According to r2SCAN, Ti4CuAu3 [Amm2, no. 38] has a total magnetic moment of 0.00 μB per formula unit. At the PBEsol level, MgFePt2 [Pmmm] (remark: another spin order may be lower) shows a total magnetic moment of 3.58 μB per formula unit. According to r2SCAN, LiCaGaN2 [P2_1/c, no. 14] has a total magnetic moment of 0.00 μB per formula unit. According to r2SCAN, AgZnF3 [R-3c] has a total magnetic moment of 0.00 μB per formula unit.